{"compound": "AlCuTe2", "space_group": "I-42d", "method": "derived from r²SCAN and from the RPA on formation and cohesion (on r²SCAN's orbitals)", "absolute difference between the RPA and DFT formation energies [eV atom⁻¹]": 0.10}
{"compound": "brownmillerite-type In2Sr2O5", "method": "derived from r²SCAN and from the RPA on formation and cohesion (on r²SCAN's orbitals)", "absolute difference between the RPA and DFT formation energies [eV atom⁻¹]": 0.031}